DFT results

formula & symmetry & method & computed electronic band gap [eV] \\
\hline
monoclinic Bi$_2$CoMgO$_6$ & P2$_1$/c & HSE06 & 0.0 \\